Simulation summary

At the PBEsol+DMFT level, PtW3Nb2 [Cmmm, no. 65] shows a γ of 15.420 mJ/(mol K²).

According to PBEsol+DMFT, Al6VHf [P4/mmm, no. 123] has a γ of 6.960 mJ/(mol K²).

At the PBEsol+DMFT level, Ti3C [R-3c, no. 167] shows a γ of 7.604 mJ/(mol K²).

At the PBEsol+DMFT level, a (101)-oriented Al4V2Y surface [I4/mmm, no. 139] (4.1 Å slab) shows a γ of 47.593 mJ/(mol K²).

At the PBEsol+DMFT level, Ni3N [P6322] shows a γ of 7.964 mJ/(mol K²).

At the PBEsol+DMFT level, CuInTlCl2Br2 [Cmcm, no. 63] shows a γ of 7.245 mJ/(mol K²).

According to PBEsol+DMFT, NbCo2 [P63/mmc] (-1% uniaxial strain along [0001]) has a γ of 16.380 mJ/(mol K²). Measurements on unstrained NbCo2 (MgCu2 type, Fd-3m) find a Sommerfeld coefficient of 18.9 mJ/(mol K²).

At the PBEsol+DMFT level, ZnRh2CaSr [Imm2, no. 44] shows a γ of 4.535 mJ/(mol K²).